With r2SCAN, we obtain for hexagonal zinc selenide a cell volume (Z = 2) of 91.11 Å³.
With r2SCAN, we obtain for Fe<sub>6</sub>Ga (R-3m, no. 166) a cell volume V (hexagonal axes, 21 atoms) of 250.3 Å³.
Calculations on Tl<sub>2</sub>ZrO<sub>3</sub> (P2<sub>1</sub>/m, no. 11) with vdW-DF-cx yield a unit cell volume (12 atoms) of 212.8 Å³.
Calculations on Sr2Cu3ZnGa4 (P-4m2) with r2SCAN yield a conventional cell volume (10 atoms) of 190.3 Å³.
Calculations on Y<sub>4</sub>Si<sub>7</sub> (C2/m, no. 12) with r2SCAN yield a unit cell volume of 884.0 Å³ and a number of formula units Z of 4.
Calculations on β-MoSi2 (P6422) with r2SCAN yield a volume of the unit cell (Z = 3) of 119.9 Å³.
Calculations on Hf<sub>3</sub>TiO<sub>2</sub> (C2/m, no. 12) with r2SCAN yield a unit cell volume of 347.7 Å³ and a number of formula units Z of 4.
Calculations on In<sub>2</sub>GaSb<sub>3</sub> (I-4m2, no. 119) with PBE yield a cell volume V of 412.5 Å³ and a number of atoms in the cell of 12.